Simulation summary

Formula & Space group & Theory & Remark & Result \\
\hline
Pb₃Bi₂Te₂Se₄ & R3̄m, rhombohedral & r2SCAN+rVV10 & - & bulk modulus B_0 38 GPa \\
single-layer MoSSe (Se side down) supported on In(101) & - & r2SCAN+rVV10 with HSE06 band edges & this method failed a lab check: a barrier's change between two contacts, against spectra & electron barrier height 0.539 eV; hole barrier height 1.409 eV \\